crystal & symmetry & theory & volume of the unit cell (10 atoms) [Å³] \\
\hline
Ba2ZrTiO6 & P4/mmm, #123 & MACE-MPA-0 (machine-learned potential) & 142.4 \\